Simulation summary

* BaMn2O4 (space group I41/a): DFT (r2SCAN) (remark: not an altermagnet) transport spin polarization for the optimal current direction 0.00 %, maximum altermagnetic splitting ΔE<sub>max</sub> 0.00 eV, avg. altermagnetic splitting ΔE<sub>avg</sub> 0.000 eV